Simulation summary

Compound & Space group & System & Theory & Result \\
\hline
rutile VO$_2$ & P4$_2$/mnm, No. 136 & - & PBEsol+DMFT & electronic heat capacity coefficient γ 21.960 mJ/(mol K²) \\
RuIrO$_4$ & Cmmm, No. 65 & - & r2SCAN & vibrational entropy (50 K) 3.0 J/(mol K); vibrational entropy (100 K) 16.2 J/(mol K); vibrational entropy (200 K) 52.2 J/(mol K); vibrational entropy (298 K) 87.6 J/(mol K); vibrational entropy (600 K) 172.8 J/(mol K); vibrational entropy (1000 K) 244.2 J/(mol K) \\
Ca$_2$Cu$_2$Ga & C2/c, No. 15 & - & r2SCAN & energy above hull 12 meV/atom; cohesive energy 3.24 eV/atom; states at Fermi level 0.57 per eV per atom; unenhanced Sommerfeld coefficient 6.65 mJ/(mol K²); density 4.49 g/cm³ \\
3R-CuRhO$_2$ & - & - & r2SCAN, harmonic, at constant volume & harmonic heat capacity at 298 K by r2SCAN 74.4 J/(mol K) \\
Rh$_3$Ni & P6$_3$/mmc, No. 194 & at 8 GPa & PBEsol+DMFT & electronic heat capacity coefficient γ 33.908 mJ/(mol K²) \\
Cu2CdSiTe2S2 & C2 & - & r2SCAN & vibrational entropy (50 K) 44.0 J/(mol K); vibrational entropy (100 K) 111.2 J/(mol K); vibrational entropy (200 K) 214.4 J/(mol K); vibrational entropy (298 K) 285.6 J/(mol K); vibrational entropy (600 K) 418.4 J/(mol K); vibrational entropy (1000 K) 519.2 J/(mol K) \\
La$_3$Fe$_2$C$_6$ & P2$_1$/m, No. 11 & - & r2SCAN & energy above hull 48 meV/atom; cohesive energy 6.29 eV/atom; states at Fermi level 0.27 per eV per atom; unenhanced Sommerfeld coefficient 7.2 mJ/(mol K²); density 6.04 g/cm³ \\
YMg2Co & Cmcm & - & r2SCAN & energy above hull 96 meV/atom; cohesive energy 3.08 eV/atom; states at Fermi level 0.42 per eV per atom; unenhanced Sommerfeld coefficient 3.96 mJ/(mol K²); density 3.87 g/cm³ \\
Sr$_3$Nb$_4$O$_{12}$ & Im$\bar{3}$, No. 204 & - & r2SCAN & energy above hull 2 meV/atom; cohesive energy 6.56 eV/atom; states at Fermi level 0.20 per eV per atom; unenhanced Sommerfeld coefficient 8.7 mJ/(mol K²); density 5.37 g/cm³ \\
α-PbAlO(BO$_3$) & - & - & r2SCAN & isochoric heat capacity (50 K) 19.6 J/(mol K); isochoric heat capacity (100 K) 43.4 J/(mol K); isochoric heat capacity (200 K) 85.4 J/(mol K); isochoric heat capacity (298 K) 113.4 J/(mol K); isochoric heat capacity (600 K) 150.5 J/(mol K); isochoric heat capacity (1000 K) 164.5 J/(mol K) \\
NaBeSb & P63/mmc & - & r2SCAN & vibrational entropy (50 K) 12.3 J/(mol K); vibrational entropy (100 K) 35.7 J/(mol K); vibrational entropy (200 K) 71.1 J/(mol K); vibrational entropy (298 K) 96.3 J/(mol K); vibrational entropy (600 K) 144.9 J/(mol K); vibrational entropy (1000 K) 182.1 J/(mol K) \\
Y$_6$SnTe$_3$S$_2$ & C2/m, No. 12 & - & r2SCAN+rVV10 & energy above hull 47 meV/atom; cohesive energy 5.31 eV/atom; states at Fermi level 0.42 per eV per atom; unenhanced Sommerfeld coefficient 11.9 mJ/(mol K²); density 5.76 g/cm³; formation energy with spin-orbit coupling -1.708 eV/atom \\
Ca$_3$Ag$_4$Sn$_4$ & Immm, No. 71 & - & r2SCAN & energy above hull 37 meV/atom; cohesive energy 3.22 eV/atom; states at Fermi level 0.25 per eV per atom; unenhanced Sommerfeld coefficient 6.5 mJ/(mol K²); density 6.41 g/cm³; formation energy with spin-orbit coupling -0.427 eV/atom \\
AgAuSn$_2$ & R3m, No. 160 & - & r2SCAN & energy above hull 114 meV/atom; cohesive energy 3.16 eV/atom; states at Fermi level 0.36 per eV per atom; unenhanced Sommerfeld coefficient 3.40 mJ/(mol K²); density 9.54 g/cm³; formation energy with spin-orbit coupling 0.037 eV/atom \\
Zr$_2$NiCu & Pm, No. 6 & - & r2SCAN & energy above hull 32 meV/atom; cohesive energy 5.26 eV/atom; states at Fermi level 0.82 per eV per atom; unenhanced Sommerfeld coefficient 7.72 mJ/(mol K²); density 7.43 g/cm³ \\
La$_2$NiIr & P2$_1$/m, No. 11 & - & r2SCAN & energy above hull 12 meV/atom; cohesive energy 5.47 eV/atom; states at Fermi level 0.55 per eV per atom; unenhanced Sommerfeld coefficient 5.16 mJ/(mol K²); density 9.36 g/cm³; formation energy with spin-orbit coupling -0.546 eV/atom \\
BiHgN & P$\bar{1}$, No. 2 & - & r2SCAN+rVV10 & energy above hull 128 meV/atom; cohesive energy 2.58 eV/atom; states at Fermi level 0.17 per eV per atom; unenhanced Sommerfeld coefficient 1.23 mJ/(mol K²); density 7.79 g/cm³; formation energy with spin-orbit coupling 0.120 eV/atom \\
B2Co2Dy & I4/mmm & - & r2SCAN & isochoric heat capacity (50 K) 16.0 J/(mol K); isochoric heat capacity (100 K) 42.0 J/(mol K); isochoric heat capacity (200 K) 77.5 J/(mol K); isochoric heat capacity (298 K) 96.5 J/(mol K); isochoric heat capacity (600 K) 116.0 J/(mol K); isochoric heat capacity (1000 K) 121.5 J/(mol K) \\
Pd$_6$ZnSb & P4/mmm, No. 123 & - & r2SCAN & energy above hull 32 meV/atom; cohesive energy 3.95 eV/atom; states at Fermi level 0.64 per eV per atom; unenhanced Sommerfeld coefficient 12.16 mJ/(mol K²); density 11.16 g/cm³; formation energy with spin-orbit coupling -0.368 eV/atom \\
CaZn$_3$O$_4$ & Cm, No. 8 & - & r2SCAN & vibrational entropy (50 K) 15.2 J/(mol K); vibrational entropy (100 K) 50.4 J/(mol K); vibrational entropy (200 K) 121.6 J/(mol K); vibrational entropy (298 K) 180.0 J/(mol K); vibrational entropy (600 K) 304.0 J/(mol K); vibrational entropy (1000 K) 402.4 J/(mol K) \\
YPt9Sb2 & P4/mmm & - & r2SCAN & energy above hull 94 meV/atom; cohesive energy 5.48 eV/atom; states at Fermi level 0.38 per eV per atom; unenhanced Sommerfeld coefficient 10.7 mJ/(mol K²); density 17.19 g/cm³; formation energy with spin-orbit coupling -0.409 eV/atom \\
LaPd$_2$Sn$_2$ & P4/nmm, No. 129 & - & r2SCAN & energy above hull 0.0 meV/atom; cohesive energy 4.59 eV/atom; states at Fermi level 0.53 per eV per atom; unenhanced Sommerfeld coefficient 6.25 mJ/(mol K²); density 8.59 g/cm³; formation energy with spin-orbit coupling -0.860 eV/atom \\
ScCuP$_2$ & P4/nmm, No. 129 & - & r2SCAN & energy above hull 42 meV/atom; cohesive energy 4.56 eV/atom; states at Fermi level 0.19 per eV per atom; unenhanced Sommerfeld coefficient 1.84 mJ/(mol K²); density 4.72 g/cm³ \\
Sr$_3$Rh$_7$Cu$_2$ & R$\bar{3}$m, No. 166 & at 5 GPa & PBEsol+DMFT & electronic heat capacity coefficient γ 34.21 mJ/(mol K²) \\
Y6CTe5 & C2/m & - & r2SCAN+rVV10 & energy above hull 0.0 meV/atom; cohesive energy 5.29 eV/atom; states at Fermi level 0.56 per eV per atom; unenhanced Sommerfeld coefficient 16.0 mJ/(mol K²); density 6.07 g/cm³; formation energy with spin-orbit coupling -1.429 eV/atom \\
ScMn$_2$ & Fd$\bar{3}$m, No. 227 & - & PBEsol+DMFT & electronic heat capacity coefficient γ 15.960 mJ/(mol K²) \\
SrPt$_2$As$_2$ & P2$_1$/c, No. 14 & - & r2SCAN+rVV10, harmonic & highest phonon by r2SCAN with dispersion forces 236 cm⁻¹; vibrational entropy at 298 K by r2SCAN with dispersion forces 205.5 J/(mol K); frequency of the most imaginary phonon by r2SCAN with dispersion forces (negative, or 0 if there is none) 0 cm⁻¹; root-mean-square displacement of Pt along one axis at 0 K by r2SCAN with dispersion forces 0.03529 Å; mean force constant of Pt by r2SCAN 106 N/m; root-mean-square displacement of Pt along one axis at 298 K by r2SCAN 0.097 Å \\
WNiB & Pnma & - & r2SCAN & energy above hull 14 meV/atom; cohesive energy 6.64 eV/atom; states at Fermi level 0.55 per eV per atom; unenhanced Sommerfeld coefficient 3.90 mJ/(mol K²); density 13.72 g/cm³; formation energy with spin-orbit coupling -0.356 eV/atom \\
Sn$_5$Se$_6$ & C2/m, No. 12 & - & r2SCAN+rVV10 & energy above hull 46 meV/atom; cohesive energy 3.47 eV/atom; states at Fermi level 0.33 per eV per atom; unenhanced Sommerfeld coefficient 8.5 mJ/(mol K²); density 5.96 g/cm³; formation energy with spin-orbit coupling -0.414 eV/atom \\
Na2GeO3 & Cmc21 & - & r2SCAN & isochoric heat capacity (50 K) 18.0 J/(mol K); isochoric heat capacity (100 K) 55.2 J/(mol K); isochoric heat capacity (200 K) 97.8 J/(mol K); isochoric heat capacity (298 K) 117.6 J/(mol K); isochoric heat capacity (600 K) 139.2 J/(mol K); isochoric heat capacity (1000 K) 145.8 J/(mol K) \\
Ti$_3$VC$_2$Sb$_2$ & P3m1, No. 156 & - & r2SCAN & energy above hull 32 meV/atom; cohesive energy 5.56 eV/atom; states at Fermi level 0.43 per eV per atom; unenhanced Sommerfeld coefficient 8.08 mJ/(mol K²); density 6.60 g/cm³; formation energy with spin-orbit coupling -0.675 eV/atom \\
HfTiVTe$_6$ & P3m1, No. 156 & (0001) in-plane biaxial strain of -1.6% & PBEsol+DMFT & electronic heat capacity coefficient γ 25.218 mJ/(mol K²) \\